{"compound": "B2 MnPd", "space_group": "Pm-3m", "method": "PET-OMat-S (machine-learned potential)", "remark": "not the ground state", "cell volume V [Å³]": 30.42, "number of atoms in the cell": 2}
{"compound": "AlNaPH", "space_group": "P6₃mc", "method": "r2SCAN+rVV10", "conventional cell volume (8 atoms) [Å³]": 137.0, "volume per atom [Å³]": 17.12}
{"compound": "gallium niobate (GaNbO₄)", "space_group": "Pnc2", "method": "HSE", "cell volume (12 atoms) [Å³]": 127.2}
{"compound": "Be₄HgTe₅", "space_group": "I4̄m2", "method": "r2SCAN+rVV10", "cell volume V (20 atoms) [Å³]": 491.8, "volume per atom [Å³]": 24.59}
{"compound": "SnNi₂Nb", "space_group": "Fm3̄m", "method": "PET-OMat-S (machine-learned potential)", "unit cell volume [Å³]": 237.5, "number of atoms in the cell": 16}
{"compound": "Zr₂Hf₂RbN₅", "space_group": "P6₃/mmc", "method": "r²SCAN", "cell volume V (Z = 2) [Å³]": 269.6}
{"compound": "Li₂H", "space_group": "R3̄m", "method": "rev-vdW-DF2", "volume of the conventional unit cell (hexagonal axes, Z = 3) [Å³]": 103.9}
{"compound": "BeB2O4", "space_group": "P21/c", "method": "r²SCAN", "volume of the unit cell (Z = 4) [Å³]": 196.8}
{"compound": "InLiRb₂F₆", "space_group": "Fm3̄m", "method": "GGA-PBEsol", "unit cell volume (40 atoms) [Å³]": 589.9}
{"compound": "ZnNa₂Ge", "space_group": "F4̄3m", "method": "GGA-PBEsol", "volume of the unit cell [Å³]": 303.3, "number of atoms in the cell": 16}
{"compound": "AgYPo2", "space_group": "Imma", "method": "r²SCAN", "volume of the conventional unit cell (32 atoms) [Å³]": 1002, "volume per atom [Å³]": 31.30}
{"compound": "AlGaHgSeTe₃", "space_group": "P1", "method": "mBEEF", "conventional cell volume (Z = 1) [Å³]": 223.4}
{"compound": "Sn2Pb3Si3", "space_group": "P3m1", "method": "MACE-MPA-0 (machine-learned potential)", "volume of the conventional unit cell (Z = 1) [Å³]": 250.8, "volume per atom [Å³]": 31.35}
{"compound": "InBAl₂N₄", "space_group": "P4̄2m", "method": "GGA-PBEsol", "unit cell volume (Z = 1) [Å³]": 81.75}
{"compound": "A15 niobium-tin", "space_group": "Pm3̄n", "method": "vdW-DF3-opt2", "cell volume [Å³]": 147.5, "number of atoms in the cell": 8}
{"compound": "NiLa₃", "space_group": "Pnma", "method": "r²SCAN", "unit cell volume (Z = 4) [Å³]": 484.3}
{"compound": "Sr2N2Cl", "space_group": "C2/c", "method": "r²SCAN", "unit cell volume (20 atoms) [Å³]": 398.4}
{"compound": "SbScSeTe2", "space_group": "R3m", "method": "PBE+D3(BJ)", "cell volume V (hexagonal axes, 15 atoms) [Å³]": 416.1}
{"compound": "NaTiSe2", "space_group": "I-4m2", "method": "MACE-MPA-0 (machine-learned potential)", "unit cell volume (Z = 2) [Å³]": 197.4}
{"compound": "La₃SbTe₃", "space_group": "P2₁3", "method": "GGA-PBEsol", "unit cell volume [Å³]": 864.6, "number of atoms in the cell": 28}
{"compound": "Sn₂Pd", "space_group": "I4₁/acd", "method": "rev-vdW-DF2", "volume of the unit cell (Z = 16) [Å³]": 1061, "volume per atom [Å³]": 22.11}
{"compound": "AlAgCu₄", "space_group": "C2/m", "method": "GGA-PBEsol", "cell volume (12 atoms) [Å³]": 152.6}
{"compound": "LiLa2RuO6", "space_group": "P21/c", "method": "r²SCAN", "cell volume [Å³]": 245.6, "number of atoms in the cell": 20, "volume per atom [Å³]": 12.28}
{"compound": "HgNaCsS₂", "space_group": "I4̄m2", "method": "PBEsol0", "unit-cell volume (10 atoms) [Å³]": 268.9}
{"compound": "Al₆Ru₂Mo", "space_group": "Fmmm", "method": "PET-OMat-S (machine-learned potential)", "conventional cell volume (Z = 4) [Å³]": 523.2}
{"compound": "InGaAlP3", "space_group": "P3m1", "method": "GFN1-xTB (tight binding)", "cell volume (12 atoms) [Å³]": 276.9}
{"compound": "CoScHf", "space_group": "Ima2", "method": "SCAN+rVV10", "conventional cell volume (12 atoms) [Å³]": 210.5}
{"compound": "Zr4N3", "space_group": "C2/m", "method": "r²SCAN", "conventional cell volume [Å³]": 194.0, "number of formula units Z": 2, "volume per atom [Å³]": 13.86}
{"compound": "ZrY₂N₃", "space_group": "C2/m", "method": "r2SCAN+SOC", "unit cell volume [Å³]": 163.2, "number of atoms in the cell": 12}
{"compound": "Cd₂OSe", "space_group": "Pnma", "method": "GGA-PBEsol", "unit-cell volume [Å³]": 317.8, "number of formula units Z": 4, "volume per atom [Å³]": 19.86}
{"compound": "Pt₂Mg₃Sr₂", "space_group": "C2/m", "method": "r²SCAN", "unit-cell volume (14 atoms) [Å³]": 343.1}
{"compound": "In₂Ba₃O₆", "space_group": "I4/mmm", "method": "r²SCAN", "unit cell volume (Z = 2) [Å³]": 382.4}